crystal; space group; theory; energy at which direct absorption first reaches 1 per micrometre [eV]; computed absorption onset energy minus bandgap [eV]; energy at which direct absorption first reaches 10 per micrometre [eV]; direct-transition absorption coefficient α(589 nm) [per μm]; theoretical maximum power conversion efficiency of a 0.5 μm thick solar cell from direct absorption [%]
monoclinic Na5AgO4; #12; r²SCAN shifted to the HSE06 gap; 2.99; 0.22; 3.32; 0.00; 4.5